Calculated properties

r2SCAN gives c-BN(110) contacted by ScB12 an interface energy of 3.46 J/m². r2SCAN predicts that Mo on GaAs(001) has an interface energy of 1.47 J/m². r2SCAN gives MgIr2 on Ge(111) an interface energy of 0.61 J/m². r2SCAN predicts that GaN(0001) contacted by ScCo has an interface energy of 0.85 J/m².